Sc2PdGe3 (P63/mmc) by r2SCAN meta-GGA → net magnetic moment μ 0.0 μB per atom
CoSn intermetallic (Pnma) by r2SCAN meta-GGA → net magnetic moment μ 0.0 μB per atom
MgZnAl₄As₄Te₂ (Pmn2₁) by r2SCAN meta-GGA → net magnetic moment μ 0.0 μB per atom
CdI2-type cobaltous bromide, 2D form, 2 layers by HSE12 → net magnetic moment μ 1.0 μB per atom
CrRh₄NiAl₂ intermetallic (P4/mmm) by DFT-LDA → net magnetic moment μ 0.4 μB per atom
V₄Se₅S₃ (Cm) by HSE06+D3(BJ) (remark: doubtful: the cell isn't fully relaxed) → net magnetic moment μ 0.4 μB per atom
LaMnGe (P4/nmm), +2% uniaxial strain along [001] by HSE06 hybrid DFT → net magnetic moment μ 1.3 μB per atom
YTh3 (Pm-3m) by r2SCAN+rVV10 → net magnetic moment μ 0.0 μB per atom
strontium manganese phosphide (SrMnP) (P4/nmm), at 3 GPa by HSE06 hybrid DFT (remark: doubtful: the cell isn't fully relaxed) → net magnetic moment μ 1.2 μB per atom
NbRuCoTi intermetallic (F4̄3m) by r2SCAN meta-GGA (remark: not the ground state) → net magnetic moment μ 0.4 μB per atom
BiAlTeO6 (P312) by r2SCAN meta-GGA → net magnetic moment μ 0.0 μB per atom
niobium telluride (Nb₃Te₂) (I4/mmm) by r2SCAN+D4 → net magnetic moment μ 0.0 μB per atom
NiPtF6 (R-3) by r2SCAN+U → net magnetic moment μ 0.2 μB per atom [lab value: saturation moment per atom 0.136 μB (LiSbF6 type, 4.2 K, magnetization vs 1/H)]
NiTi4N3 (P63/mmc) by r2SCAN meta-GGA (remark: the magnetic order is undecided) → net magnetic moment μ 0.0 μB per atom
scandium cobalt phosphide (Sc₂CoP) (Amm2) by r2SCAN meta-GGA → net magnetic moment μ 0.0 μB per atom
CoAlGeO₅ (P1̄) by r2SCAN meta-GGA → net magnetic moment μ 0.0 μB per atom